Simulation summary

Within r²SCAN+rVV10, MnGdRbS<sub>3</sub> (Cmcm) is found to have an electron effective mass m<sub>n</sub>* (density of states) of 3.4 m_e, a conduction-band effective DOS at 300 K of 1.5e+20 per cm³, a ΔE to next CB (same spin) of 0.07 eV, a hole effective mass m<sub>h</sub>* of 3.7 m_e, a hole density-of-states effective mass of 4.7 m_e and a hole effective density of states (Nv) at 300 K of 2.6e+20 per cm³. Within Meep, on r²SCAN, Ga<sub>9</sub>Mg<sub>2</sub>La<sub>3</sub> (Immm) is found to have a wire-grid extinction ratio (ER) at λ = 248 nm of 23.0 dB and a WGP transmittance at 248 nm of 52 %. Ni<sub>3</sub>Sb (P6<sub>3</sub>/mmc) (at p = 20 GPa) was studied in LAK, where its electronic density of states near the Fermi level (within about 0.2 eV) equals 0.648 states/eV per atom. Within HSE06 hybrid DFT, TlHoCoCl6 (P312) (remark: 4f levels left out) is found to have a calculated E<sub>gap</sub> of 3.84 eV. Within r²SCAN+rVV10, TiCe<sub>2</sub>Rb<sub>2</sub>Se<sub>6</sub> (C2/m) is found to have a J<sub>s</sub> of 0.066 T and a spin polarization at the Fermi level of 97 %. Within r²SCAN+rVV10 with HSE06 band edges, Rh(001) in contact with C(001) (diamond type) is found to have a barrier height Φ<sub>Bn</sub> of 4.37 eV. Within r2SCAN meta-GGA, Ta5Ir4Au (P4/mmm) is found to have a Fermi-level density of states of 0.72 per eV per atom. Within r²SCAN+rVV10, C2221 Y3TaO7(110) on Fd-3m Si(111) is found to have an interface separation energy of 2.37 J/m2, a shortest film–substrate distance of 1.70 Å and an interface dipole barrier of -2.15 eV.